When orthorhombic Ga2AuMg8 [Immm] is calculated with DFT (r2SCAN), the average atomic basin volume of magnesium from Bader analysis is 7.8 Å^3, the average atomic basin volume of gold from Bader analysis is 56.8 Å^3 and the average atomic basin volume of gallium from Bader analysis is 49.2 Å^3.